DFT results

r²SCAN+SOC gives HfSnS₂ (R3̄m, no. 166) a unit-cell volume (hexagonal axes) of 285.3 Å³ and a number of atoms in the cell of 12.

PET-OMat-S+D3(BJ) (machine-learned potential) gives CdZn₃S₂Se₂ (Cmm2, no. 35) a unit-cell volume of 358.4 Å³ and a number of formula units Z of 2.

DFT (PBEsol) predicts that LaPdGe2Sn (I4mm) has a unit-cell volume (Z = 2) of 215.7 Å³.

WC gives LaLiF4 (P4/mmm) a unit-cell volume (6 atoms) of 83.73 Å³ and a volume per atom of 13.96 Å³.

PET-MAD-S 1.6 (machine-learned potential) gives NbMo₂Pt (P4₂/mmc, no. 131) a unit-cell volume of 128.7 Å³, a number of formula units Z of 2 and a volume per atom of 16.08 Å³.

MACE-MPA-0 (machine-learned potential) predicts that rutile SnO₂ (P4₂/mnm, no. 136) has a unit-cell volume (6 atoms) of 75.20 Å³.

SevenNet-0 (machine-learned potential) predicts that YbNi₂As₂ (I4/mmm, no. 139) has a unit-cell volume (10 atoms) of 163.7 Å³ and a volume per atom of 16.37 Å³.

DFT (r2SCAN) predicts that EuF₂ (P6̄2m, no. 189) has a unit-cell volume of 131.1 Å³, a number of atoms in the cell of 9 and a volume per atom of 14.57 Å³.

optB88-vdW predicts that Cd₂MgSeTe₂ (Imm2, no. 44) has a unit-cell volume of 393.2 Å³ and a number of formula units Z of 2.

EAM (force field) predicts that Ti₄Co₅Cu (P4/mmm, no. 123) (remark: doubtful: it relaxed to a cell whose proportions differ from the given one's by over 8%) has a unit-cell volume (10 atoms) of 136.4 Å³.

GFN1-xTB (tight binding) predicts that CoNi₃Si₈ (Pm3̄m, no. 221) has a unit-cell volume (Z = 1) of 174.3 Å³.

DFT (PBEsol) predicts that PtSi2 (Pnnm) has a unit-cell volume of 94.45 Å³ and a number of formula units Z of 2.

SevenNet-0 (machine-learned potential) gives Al₃NbO₇ (Cmmm, no. 65) a unit-cell volume of 239.7 Å³, a number of atoms in the cell of 22 and a volume per atom of 10.90 Å³.

DFT (r2SCAN) gives KAcO₂ (P6₃/mmc, no. 194) a unit-cell volume of 162.6 Å³, a number of formula units Z of 2 and a volume per atom of 20.32 Å³.

DFT (r2SCAN) gives Sr₂PbZrO₆ (Fm3̄m, no. 225) a unit-cell volume of 587.6 Å³ and a number of atoms in the cell of 40.

DFT (r2SCAN) predicts that Hf₂TiN₂ (R3m, no. 160) has a unit-cell volume (hexagonal axes) of 195.2 Å³, a number of formula units Z of 3 and a volume per atom of 13.01 Å³.

vdW-DF3-opt2 gives Bi2SnSe4 (R-3m) a unit-cell volume (hexagonal axes, Z = 3) of 595.1 Å³.

DFT (r2SCAN) gives AlSi₂O₄(PO₄) (P1, no. 1) a unit-cell volume (Z = 1) of 170.3 Å³ and a volume per atom of 14.19 Å³.

DFT (r2SCAN) predicts that GaP₂ (Cmc2₁, no. 36) has a unit-cell volume (Z = 8) of 506.9 Å³.

DFT (r2SCAN) gives KBe₂BO₃F₂ (R32, no. 155) a unit-cell volume (hexagonal axes) of 314.3 Å³, a number of atoms in the cell of 27 and a volume per atom of 11.64 Å³.

r²SCAN, at 300 K with vibrations predicts that zinc-blende AlAs (F-43m) has a unit-cell volume (Z = 4) of 184.2 Å³.

DFT (r2SCAN) predicts that EuBe₃Al₂O₇ (Cm, no. 8) has a unit-cell volume (Z = 2) of 235.8 Å³.

DFT (PBE) gives IrNiSi (F4̄3m, no. 216) a unit-cell volume of 171.0 Å³, a number of formula units Z of 4 and a volume per atom of 14.25 Å³.

DFT (PBEsol) gives Au (Fm-3m) a unit-cell volume (4 atoms) of 69.01 Å³.

hybrid DFT (HSE06) predicts that Mg₂Cd₂Zn₄Te₃Se₅ (Pm, no. 6) has a unit-cell volume (16 atoms) of 442.5 Å³ and a volume per atom of 27.66 Å³.

DFT (r2SCAN) predicts that YOs (Pm3̄m, no. 221) has a unit-cell volume of 39.36 Å³ and a number of atoms in the cell of 2.

MACE-MPA-0 (machine-learned potential) predicts that K3HfZr2Te6 (Cm) has a unit-cell volume of 771.5 Å³ and a number of atoms in the cell of 24.

DFT (PBEsol) gives AgMgAuSn (F-43m) a unit-cell volume of 303.2 Å³ and a number of atoms in the cell of 16.

DFT (r2SCAN) predicts that Ag₃Sn₆As (P2/m, no. 10) has a unit-cell volume (Z = 8) of 2246 Å³.

DFT (PBEsol) predicts that CoPtGeSi (P2₁, no. 4) has a unit-cell volume of 109.2 Å³ and a number of formula units Z of 2.

DFT (r2SCAN) predicts that Ga₄NP₂Sb (P4̄m2, no. 115) has a unit-cell volume of 156.0 Å³, a number of formula units Z of 1 and a volume per atom of 19.50 Å³.

DFT (PBEsol) predicts that Ru₂Ni₄AlGe₅ (I4/mmm, no. 139) has a unit-cell volume of 303.8 Å³, a number of atoms in the cell of 24 and a volume per atom of 12.66 Å³.